3C-gallium(III) phosphide / TASK / calculated excess of the least direct gap over the band gap in TASK 0.81 eV